Calculated properties

We ran r2SCAN on rock-salt ScN and found that its volume of the unit cell is 91.77 Å³ and its number of formula units Z is 4.

When LaInGa (space group P-6m2) is calculated with PBE, the volume of the unit cell (3 atoms) is 81.13 Å³.

We ran r2SCAN on Ni11Ge3Si3 (space group Pmn21) and found that its volume of the unit cell (Z = 2) is 389.3 Å³.

When B2 RuAl (space group Pm-3m) is calculated with r2SCAN, the volume of the unit cell (2 atoms) is 26.64 Å³.

We ran PBEsol on ordered Sn$_{0.5}$Ge$_{2.5}$N$_4$ (space group I-4) and found that its volume of the unit cell (28 atoms) is 332.1 Å³.

When K2S3 (space group Cmc21) is calculated with r2SCAN, the volume of the unit cell is 545.6 Å³ and the number of atoms in the cell is 20.

We ran PBEsol on VCr$_7$ (space group I4/mmm) and found that its volume of the unit cell (Z = 2) is 181.2 Å³.

When Heusler ZrNi$_2$In is calculated with PBEsol, the volume of the unit cell (16 atoms) is 242.0 Å³.

We ran r2SCAN on La$_2$SnO$_5$ (space group Pnma) and found that its volume of the unit cell (Z = 4) is 524.2 Å³ and its volume per atom is 16.38 Å³.

When AlB2-type ZrB$_2$ is calculated with HSE06, the volume of the unit cell (3 atoms) is 30.46 Å³ and the volume per atom is 10.15 Å³.

We ran LDA on Ti$_3$NbRu (space group R3m) and found that its volume of the unit cell (hexagonal axes) is 226.8 Å³ and its number of formula units Z is 3.

We ran r²SCAN+D3(BJ) on InTe (space group P63/mmc) and found that its volume of the unit cell is 288.7 Å³ and its number of formula units Z is 4.

When Sc$_{12}$MoC$_7$ (space group R-3) is calculated with r2SCAN, the volume of the unit cell (hexagonal axes, 60 atoms) is 974.4 Å³.

We ran PBE+D3(BJ) on NaCuH$_2$O$_2$ (space group Pccm) (remark: doubtful: it relaxed to a cell whose proportions differ from the given one's by over 8%) and found that its volume of the unit cell (12 atoms) is 107.7 Å³ and its volume per atom is 8.977 Å³.

We ran r²SCAN+rVV10 on Tl2Pt3S4 (space group P2/m) and found that its volume of the unit cell (Z = 2) is 382.3 Å³ and its volume per atom is 21.24 Å³.

When Pb$_2$SSe (space group Pmmm) is calculated with PET-OMat-S (machine-learned potential), the volume of the unit cell is 457.0 Å³ and the number of formula units Z is 4.

When TaZr2TiO8 (space group C2/m) is calculated with MACE-MPA-0 (machine-learned potential), the volume of the unit cell is 297.4 Å³ and the number of formula units Z is 2.

When Li$_5$Mn$_3$F$_{12}$ (space group P-1) is calculated with r2SCAN, the volume of the unit cell (Z = 1) is 206.8 Å³ and the volume per atom is 10.34 Å³.

When AcIr$_2$Zn$_4$ (space group P4$_2$/mnm) is calculated with r2SCAN, the volume of the unit cell is 248.2 Å³ and the number of formula units Z is 2.

We ran r2SCAN on HfAg$_2$ (space group P4/nmm) and found that its volume of the unit cell is 113.6 Å³ and its number of atoms in the cell is 6.

When C$_{14}$H$_{12}$Br$_4$Hg$_2$N$_4$ (space group P-1) is calculated with r²SCAN+rVV10, the volume of the unit cell is 938.2 Å³, the number of atoms in the cell is 72 and the volume per atom is 13.03 Å³.

We ran LDA on SnS (space group Pmn2$_1$) (remark: doubtful) and found that its volume of the unit cell is 92.42 Å³ and its number of formula units Z is 2.

When ScZrTi (space group Cmcm) is calculated with r2SCAN, the volume of the unit cell (12 atoms) is 262.8 Å³.

We ran AM05 on ordered SrNi$_2$Mg$_{1.5}$Zn$_{1.5}$ (space group P6/mmm) and found that its volume of the unit cell (12 atoms) is 218.1 Å³ and its volume per atom is 18.17 Å³.

When Y$_2$NpO$_6$ (space group P4$_2$/mnm) is calculated with r2SCAN, the volume of the unit cell is 263.5 Å³, the number of atoms in the cell is 18 and the volume per atom is 14.64 Å³.

When Y$_2$AuSn$_3$ (space group Fmmm) is calculated with r2SCAN, the volume of the unit cell (48 atoms) is 1233 Å³.

When stannite Cu2ZnGeS4 (space group No. 121) is calculated with PBEsol, the volume of the unit cell (16 atoms) is 292.9 Å³.

When MgSnAs$_2$ (space group R3m) is calculated with LDA, the volume of the unit cell (hexagonal axes) is 322.3 Å³ and the number of atoms in the cell is 12.

We ran r2SCAN on tetragonal MoSi$_2$ and found that its volume of the unit cell (Z = 2) is 80.16 Å³ and its volume per atom is 13.36 Å³.

We ran r2SCAN on Ca$_3$N$_2$ (space group C2/m) and found that its volume of the unit cell is 512.7 Å³ and its number of formula units Z is 6.

We ran r²SCANh on Cs$_2$AgCuO$_2$ (space group C2/m) and found that its volume of the unit cell is 335.3 Å³ and its number of formula units Z is 2.

When Ga3AlAsSb3 (space group Pmm2) is calculated with HISS+SOC, the volume of the unit cell (8 atoms) is 214.9 Å³.